Simulation summary

formula, symmetry, theory, volume of the conventional unit cell [Å³], number of formula units Z
Ta₁₃Sn₃, Fm-3, PBE, 1201, 4